Calculated properties

| Formula | Symmetry | System | Method | Remark | Result |
|---|---|---|---|---|---|
| hexagonal CsLuS2 | P6_3/mmc | - | r2SCAN+rVV10 | - | stiffness matrix element C11 90.1 GPa; stiffness matrix element C12 29.0 GPa; stiffness matrix element C13 27.1 GPa; stiffness matrix element C33 104 GPa; stiffness matrix element C44 28.7 GPa |
| amorphous Co83P17 | - | - | r²SCAN | a learned potential made the glass | mass density (ρ) 8.27 g/cm³ |
| monoclinic Y2I3 | C2/m | - | r2SCAN+rVV10 shifted to the HSE06 gap | - | refractive index at 589 nm approximately along c* 2.26; index of refraction at 6° to the a-axis for a wavelength of 589 nm 2.31; refractive index nb at 589 nm 4.56 |
| tetragonal LaRhAs | I4_1md | - | r²SCAN | - | absorption cross section per unit volume of a small sphere in water from 400 to 700 nm 18 μm²/μm³; absorption cross section per unit volume of a small sphere in water from 700 to 1350 nm 5.3 μm²/μm³ |
| rhombohedral Ag2GaBi | R-3m | - | r²SCAN | - | Ag 4d PDOS at EF (states/eV/Ag atom) 0.062; Ga 4s PDOS at EF (states/eV/Ga atom) 0.11; Ga 4p PDOS at EF (states/eV/Ga atom) 0.33; Bi 6s PDOS at EF (states/eV/Bi atom) 0.031; Bi 6p PDOS at EF (states/eV/Bi atom) 0.68 |
| NaAl(CO3)(OH)2 | Imma | - | r²SCAN | - | electron polaron coupling constant α 2.84; binding energy of the electron polaron 202 meV; electron polaron effective mass 1.0 m0; dimensionless Fröhlich hole–phonon coupling constant 10.8; effective longitudinal optical phonon frequency 68 meV |
| monoclinic Ca2ZnSn2 | C2/m | - | r²SCAN | - | G-modulus 29.7 GPa; modulus of elasticity 73.5 GPa; ν 0.24; calculated density 4.81 g/cm³; inverse volume compressibility 46.5 GPa; universal elastic anisotropy (AU) 0.11 |
| trigonal MgYRh2Si2 | P-3m1 | - | HSE06 | - | E_form -1.02 eV atom⁻¹ |
| Fe3Rh | Fm-3m | (211) surface | r²SCAN | - | work function φ 4.18 eV |
| hexagonal Ti3V2Si3 | P6_3/mcm | - | r²SCAN | - | calculated E_gap 0.00 eV |
| hexagonal BaCuBi | P6_3/mmc | - | r2SCAN + SOC | The undoped crystal's own electrons and holes change the coefficient by 10 μV/K or more up to 10²⁰ per cm³ at 300 K, up to 10²⁰ at 600 K and up to 10²⁰ at 900 K, and the second set's often at heavier doping and lower temperature too. Those values, of which some even have their sign reversed, hang on the overlap, and on giving electrons and holes the same relaxation time. r2SCAN can close a real gap | Seebeck coefficient along a at zero doping and T = 300 K -17 μV/K; Seebeck coefficient along a at zero doping and T = 600 K -19 μV/K; Seebeck coefficient along a at zero doping and T = 900 K -16 μV/K; intrinsic Seebeck coefficient along the c axis at 300 K -50 μV/K; intrinsic Seebeck coefficient along the c axis at 600 K -47 μV/K |
| rhombohedral In7Te10 | R32 | holes in the valence band | HSE06 | - | Seebeck coefficient S at T = 900 K and doping concentration 1e+18 cm⁻³ 676 μV/K; Seebeck coefficient S at T = 900 K and doping concentration 1e+19 cm⁻³ 478 μV/K; Seebeck coefficient S at T = 900 K and doping concentration 1e+20 cm⁻³ 278 μV/K; Seebeck coefficient S at T = 900 K and doping concentration 1e+21 cm⁻³ 72 μV/K |
| tetragonal CdGeN2 | I-42d | - | CAM-B3LYP | - | volume per atom 13.0 Å³ per atom |
| Hf2AuGa3 | Cm | - | r²SCAN | - | number of 4p electrons per gallium atom in filled states 2.4; EF-referenced center of mass of the occupied Ga 4p partial DOS -3.77 eV |
| monoclinic GdSbO4 | P2_1/c | - | r²SCAN | - | magnitude of ms(Gd) with SOC 6.82 Bohr magnetons |
| CdZn4Se5 | I-4m2 | holes | r2SCAN + SOC | - | Seebeck coefficient S at T = 600 K and doping concentration 1e+18 cm⁻³ 600 μV/K; Seebeck coefficient S at T = 600 K and doping concentration 1e+19 cm⁻³ 403 μV/K; Seebeck coefficient S at T = 600 K and doping concentration 1e+20 cm⁻³ 215 μV/K; Seebeck coefficient S at T = 600 K and doping concentration 1e+21 cm⁻³ 81 μV/K |
| beta-Ga2O3 | C2/m | Hf on the Ga site next to an O self-interstitial (Hf(Ga)–O(i)) | HSE06 | - | M_tot (q = +2) 1 Bohr magnetons; M_tot (q = +1) 0 Bohr magnetons; M_tot (q = -1) 0 Bohr magnetons |
| tetragonal BaIr2B2 | I4/mmm | - | PBEsol + SOC | - | ħω_max 84 meV |
| CdI2-type TiCl2 | - | - | r2SCAN+U+rVV10 | - | main component Vzz of the EFG tensor at Ti 4.86 ×10²¹ V/m²; asymmetry parameter η of the Ti EFG tensor 0.37; absolute value of the nuclear quadrupole coupling constant of titanium 29.0 MHz; highest zero-field quadrupole resonance frequency of the Ti nuclei 6.13 MHz; main component Vzz of the EFG tensor at Cl -0.90 ×10²¹ V/m²; asymmetry parameter η of the Cl EFG tensor 0.62 |
| hexagonal PrFeCo4 | P-6m2 | - | r2SCAN, from the optical spectrum | - | Drude plasma frequency 3.75 eV |
| orthorhombic Mg30MnFeO32 | Pmmm | 300 K | r2SCAN+U | - | a-axis lattice thermal conductivity of a single 100 nm grain 13 W m-1 K-1; lattice thermal conductivity κL of an individual 100 nm crystallite along the b axis 12 W m-1 K-1; intragrain lattice thermal conductivity along c for a grain size of 100 nm 12 W m-1 K-1 |
| monoclinic V2Rh5Pt5 | C2/m | - | r²SCAN | - | colour parameter L* 89; a* (CIELAB colour) 0.00; yellowness (b*) 0.00; CIELAB chroma C* 0.00 |
| Co2MoSi | P4/mmm | - | r²SCAN | - | reflectivity (450 nm) 59 %; reflectivity (550 nm) 57 %; reflectivity (633 nm) 52 %; reflectivity (650 nm) 51 % |
| tetragonal AuAgIn4 | P4/mmm | (101)-oriented surface, 11.3-Å-thick slab | PBEsol | - | work function φ 4.08 eV |
| tetragonal Cs2KYBr6 | P4/mmm | ordered P4/mmm structure with 33% unlike-atom pairs | PBE0 | doubtful: it includes the strain energy of another functional's geometry | energy relative to the ordered Fm-3m structure 99.66 meV per atom |
| monoclinic C2H16B9N | P2_1 | - | r2SCAN + SOC | - | valence-band spin splitting 0.00 meV; CB spin splitting 0.00 meV |
| tetragonal AgGaSiSe4 | I-4 | 600 K | r2SCAN+rVV10 | - | median mean free path (MFP) of heat-conducting phonons 23 nm; median vg of heat-carrying phonons 1.8 km/s; κ-weighted median phonon relaxation time 12 ps |
| trigonal Ba3MnNb2O9 | P-3m1 | - | r2SCAN+U | - | bulk elastic modulus 143 GPa |
| orthorhombic Co2(TeO3)F2 | Pnma | - | r2SCAN+U and HSE06 | - | static εr 8.5 |
| orthorhombic In4S3 | Pnnm | temperature: 300 | derived from AMSET without the carriers' screening of phonons (r2SCAN's bands fitted to HSE06's, with spin-orbit coupling), and from the phonons' Boltzmann equation (r2SCAN) | - | peak p-type ZT at 600 K with the lattice thermal conductivity scaled from 300 K 0.5 |
| BaPd2SnAs | P4/nmm | 119Sn Mössbauer spectrum | r²SCAN | - | Sn Mössbauer shift δ (w.r.t. CaSnO3 or SnO2) 1.95 mm/s; ΔEQ(Sn) 1.21 mm/s; main component Vzz of the EFG tensor at Sn -14.6 ×10²¹ V/m²; asymmetry parameter η of the Sn EFG tensor 0.00 |
| (NH4)2SrFe(CN)6 | P21/c | electrons | r2SCAN + SOC | The electrons are so heavy that they may hop rather than move in bands, which the calculation assumes | maximum PF/τ at 300 K 6.4 ×10¹⁰ W/(m K² s); maximum PF/τ at 600 K 6.3 ×10¹⁰ W/(m K² s); maximum PF/τ at 900 K 6.3 ×10¹⁰ W/(m K² s) |